formula	space group	method	result
rhombohedral intermetallic Mg6PtAu	No. 166	r2SCAN meta-GGA	mean Bader basin volume (Mg) 6.8 Å³; mean Bader basin volume (Pt) 52.9 Å³; mean Bader basin volume (Au) 49.7 Å³
cubic NaSr4B3N6	No. 229	r2SCAN meta-GGA	mean Bader basin volume (Na) 7.3 Å³; mean Bader basin volume (Sr) 17.9 Å³; mean Bader basin volume (B) 3.7 Å³; mean Bader basin volume (N) 20.7 Å³
Ra2NBr	R-3m	r2SCAN+rVV10	mean Bader basin volume (Ra) 32.0 Å³; mean Bader basin volume (N) 22.1 Å³; mean Bader basin volume (Br) 39.9 Å³
Ti2IrPd5	Pbam	r2SCAN meta-GGA	mean Bader basin volume (Ti) 9.3 Å³; mean Bader basin volume (Ir) 18.3 Å³; mean Bader basin volume (Pd) 16.1 Å³